With HSE06, we obtain for monoclinic ScGa₃HO₅ [C2/m, #12] a unit-cell volume (40 atoms) of 528.4 Å³.

Calculations on AgLiZnS2 [I-4m2] with PBEsol yield a unit-cell volume of 168.3 Å³ and a number of atoms in the cell of 10.

Calculations on orthorhombic YInO₃ [Pnma, #62] with HISS+SOC yield a unit-cell volume (Z = 4) of 253.8 Å³.

Calculations on GaBN2 [Cm] with PET-OMAD-S (machine-learned potential) yield a unit-cell volume (Z = 4) of 134.9 Å³.

Calculations on SnGeSi6 [Cm] with MACE-MPA-0 (machine-learned potential) yield a unit-cell volume of 359.8 Å³, a number of formula units Z of 2 and a volume per atom of 22.49 Å³.

With r2SCAN, we obtain for Sc6Co2Al [Immm] a unit-cell volume of 704.9 Å³ and a number of formula units Z of 4.

Calculations on rhombohedral Ga₅N₂As₂Sb [R3m, #160] with PBEsol yield a unit-cell volume (hexagonal axes, Z = 3) of 567.3 Å³ and a volume per atom of 18.91 Å³.

With r²SCAN+rVV10, we obtain for rhombohedral CaLa₆OsI₁₂ [R3̄, #148] a unit-cell volume (hexagonal axes) of 2493 Å³, a number of atoms in the cell of 60 and a volume per atom of 41.55 Å³.